Computed values

Within DFT (r2SCAN), the (10-12) surface of YAuSn (space group P63mc) (ending in Sn over Y2Au) is found to have a work function of 4.10 eV. Within DFT (r2SCAN), the (001) surface plane of LaPdGa (space group Pnma, #62) (top layer La, then Pd) is found to have a work function of 2.78 eV. Within DFT (r2SCAN), the (101) surface of ScTi4Mn2 (space group I4/mmm) is found to have a work function of 3.64 eV. Within DFT (r2SCAN), the (010) surface of TiAg2Cu3Al4 (space group Cm) (4.1 Å film) is found to have a work function of 4.42 eV. Within DFT (r2SCAN), the (11-20) surface of Ni2AuSn2 (space group P3m1) (4.3 Å film) is found to have a work function of 4.58 eV. Within DFT (r2SCAN), the (001) surface plane of Ti2RuAu2 (space group I4/mmm, #139) is found to have a work function of 5.00 eV. Within DFT (r2SCAN), the (20-1) surface plane of W2Al4Si (space group P2/m, #10) is found to have a work function of 3.76 eV. The (20-21) surface of ThRu3Si2 (space group P6/mmm) was studied in r²SCAN+rVV10, where its work function equals 4.34 eV. Within DFT (r2SCAN), the (211) surface of rock-salt MnN (space group Fm-3m) is found to have a work function of 4.71 eV. The (110) surface of Tb3InN (space group Pm-3m) (ending in TbInN over 2 Tb) was studied in DFT (r2SCAN), where its work function equals 3.15 eV. The (11-20) surface of Y2TeS (space group P63/mmc) (8.0 Å film) was studied in vdW-DF2, where its work function equals 3.58 eV. Within rev-vdW-DF2, the (101) surface plane of Rh5Cu (space group P4/mmm, #123) (10.4 Å film) is found to have a work function of 5.00 eV. The (110) surface plane of Fe4Pt5 (space group I4/mmm, #139) (17.0 Å film) was studied in DFT (r2SCAN), where its work function equals 4.77 eV. The (110) surface of Mg5Al2 (space group Ibam) was studied in DFT (r2SCAN), where its work function equals 3.84 eV. Within hybrid DFT (HSE06), a film, in (010) orientation, of CaZr5N6 (about 15 Å thick ({110} on the underlying cubic axes)) is found to have a work function of 2.59 eV. Within DFT (PBEsol), the (150) surface plane of YSc2P2S (space group Immm, #71) is found to have a work function of 3.30 eV. Within r²SCAN+rVV10, the (111) surface plane of LuRh3C (space group Pm-3m, #221) is found to have a work function of 4.79 eV. Within HISS, the (11-20) surface plane of AsTe2 (space group P-3m1, #164) (14.5 Å film) is found to have a work function of 5.11 eV. The (10-11) surface plane of Ba5Ga5Sn (space group P-6m2, #187) (top layer BaGa, then Ba) was studied in DFT (r2SCAN), where its work function equals 2.25 eV. Within DFT (r2SCAN), the (102) surface plane of V4MoMn (space group P4/mmm, #123) is found to have a work function of 4.31 eV. A film, in (10-10) orientation, of Zr6VGa2 (about 13 Å thick (on the ordered crystal's own axes), with Sn for the outermost Ga) was studied in HISS, where its work function equals 3.86 eV. Within DFT (r2SCAN), the (116) surface plane of NbNi5Cu2 (space group I4/mmm, #139) (no spin) is found to have a work function of 4.72 eV. The (110) surface plane of CoGa2Al (space group Cmcm, #63) (top layer Al, then Co) was studied in DFT (r2SCAN), where its work function equals 4.36 eV. Within r²SCAN+rVV10, the (10-11) surface plane of SrBi2SnS6 (space group R3, #146) (top layer a half layer of S, then Sn) is found to have a work function of 5.87 eV. The (001) surface plane of Bi5Cu4S10 (space group C2/m, #12) (top layer S, then Cu) was studied in DFT (r2SCAN), where its work function equals 5.41 eV. The (100) surface plane of YMgAu2 (space group Fm-3m, #225) (top layer a half layer of Au, then YMg) was studied in DFT (r2SCAN), where its work function equals 4.13 eV. Within DFT (r2SCAN), the (001) surface plane of Y3Zn3Al2 (space group Cmcm, #63) (top layer YZn, then Y) is found to have a work function of 3.11 eV. Within DFT (r2SCAN), the (210) surface plane of gupeiite (triiron silicide) is found to have a work function of 4.34 eV. The (112) surface plane of YNiP2 (space group I-4m2, #119) (no spin) was studied in DFT (r2SCAN), where its work function equals 3.98 eV. Within r²SCAN+D3(BJ), a sheet of NiTe (remark: doubtful) is found to have a work function of 4.74 eV. Within DFT (r2SCAN), the (100) surface of Ti8CN7 (space group Fm-3m) (ending in Ti4N4 over Ti4CN3) is found to have a work function of 2.77 eV. The (10-11) surface plane of Pd2Ni3 (space group R-3m, #166) (4.5 Å film) was studied in r²SCAN+rVV10, where its work function equals 4.84 eV.